Calculations on Pt$_2$Rh [I4/mmm, no. 139] with r2SCAN meta-GGA yield a lattice parameter along the a axis of 2.757 Å, a lattice parameter c of 11.70 Å, a calculated density of 18.42 g/cm3, an average nearest-neighbor distance ⟨d$_{NN}$⟩ of 2.728 Å and a mean Rh–neighbor distance (12 nearest neighbors) of 2.738 Å.

Calculations on PdNi2 [P-3m1] with DFT (PBEsol) yield a lattice parameter along the a axis of 2.598 Å, a lattice parameter c of 6.158 Å, a calculated density of 10.33 g/cm3, an average nearest-neighbor distance ⟨d$_{NN}$⟩ of 2.475 Å, a minimum first-shell coordination distance d$_{min}$ of Ni of 2.414 Å and a maximum first-shell Ni–neighbour separation r$_{max}$ of 2.608 Å.

Calculations on In$_4$LaRh$_2$Y [C2/m, no. 12] (4.5 GPa) with r2SCAN meta-GGA yield a lattice parameter along the a axis of 9.966 Å, a b-axis lattice constant of 4.422 Å, a lattice parameter c of 15.59 Å, a calculated density of 8.632 g/cm3, an average nearest-neighbor distance ⟨d$_{NN}$⟩ of 2.728 Å and a maximum first-shell Rh–neighbour separation r$_{max}$ of 3.192 Å.

With r²SCAN+D3(BJ), we obtain for NbSn2SSe5 [P3m1] a lattice parameter along the a axis of 3.694 Å, a lattice parameter c of 18.43 Å, a calculated density of 5.774 g/cm3, an average nearest-neighbor distance ⟨d$_{NN}$⟩ of 2.643 Å, a minimum first-shell coordination distance d$_{min}$ of Nb of 2.638 Å and a maximum first-shell Nb–neighbour separation r$_{max}$ of 2.640 Å.

With r2SCAN meta-GGA, we obtain for Rb2NaGaI4 [P2/m] a lattice parameter along the a axis of 8.510 Å, a b-axis lattice constant of 4.896 Å, a lattice parameter c of 8.615 Å, a calculated density of 3.776 g/cm3, an average nearest-neighbor distance ⟨d$_{NN}$⟩ of 3.406 Å and an angle between the a and c axes of the conventional cell of 109.1 degrees.

With r2SCAN meta-GGA, we obtain for Al$_2$As$_6$GaIn$_3$ [Pm, no. 6] a lattice parameter along the a axis of 7.221 Å, a b-axis lattice constant of 4.159 Å and a lattice parameter c of 10.18 Å.

With r2SCAN meta-GGA, we obtain for C$_3$S$_2$Ti$_6$ [C2/m, no. 12] ((100) biaxial strain, ε = +1%) a lattice parameter along the a axis of 5.456 Å, a b-axis lattice constant of 9.590 Å, a lattice parameter c of 5.929 Å, a calculated density of 4.374 g/cm3, an average nearest-neighbor distance ⟨d$_{NN}$⟩ of 2.170 Å and a minimum first-shell coordination distance d$_{min}$ of C of 2.084 Å.

Calculations on ordered Hg$_{0.2}$Zn$_{0.8}$S$_{0.8}$Se$_{0.2}$ [R3m, no. 160] with r2SCAN meta-GGA yield a lattice parameter along the a axis of 3.909 Å and a lattice parameter c of 48.45 Å.